Calculated properties

When hexagonal CaLiSb in P6_3mc, hexagonal is calculated with HSE06, the computed Eg^dir is 1.71 eV.
We ran r2SCAN on rhombohedral Bi6SrCs in R-3m, rhombohedral and found that its formation energy is -0.30 eV atom⁻¹.
When Rb2PtS7 in P21/m is calculated with r2SCAN+rVV10, the crystallographic density Dx is 3.86 g/cm3 and the atomization energy per atom is 3.46 eV atom⁻¹.
When tetragonal Ru2Ge3 in I4/mmm, tetragonal is calculated with PBE, the magnetization M is 0.21 μB/atom.